Ti<sub>2</sub>UNa<sub>3</sub>S<sub>6</sub> in C2/m / r2SCAN / unit cell volume: 482.2 Å³ / number of formula units Z: 2
Zn<sub>4</sub>Rh<sub>2</sub>ScLa<sub>5</sub> in I4mm / SG4 / unit cell volume (24 atoms): 551.7 Å³ / volume per atom: 22.99 Å³